Calculated properties

## Si covered by amorphous Si0.9Lu0.1O1.95
dielectric-dependent PBE0 results
remark: a learned potential made the glass; this method failed its lab check
calculated band-gap energy of the gate insulator: 8.909 eV

## TaNi6Ga in P-6m2, #187
DFT (r2SCAN) results
N(EF) including spin-orbit coupling: 0.42 per eV per atom

## Cd2SnAs4 in Pnma, #62
r2SCAN+rVV10 results
elastic tensor component C11: 68.3 GPa
elastic tensor component C12: 24.1 GPa
elastic tensor component C13: 34.4 GPa
elastic tensor component C22: 98.6 GPa
elastic tensor component C23: 41.5 GPa
elastic tensor component C33: 79.9 GPa

## akimotoite (MgSiO3) in R-3, interstitial F
DFT (r2SCAN) results
binding energy of a single interstitial F atom: -2.29 eV
relaxation volume Ω_rel of an interstitial fluorine atom: 11.5 Å^3
change in total magnetic moment of the cell on adding one F atom: 1 μ_B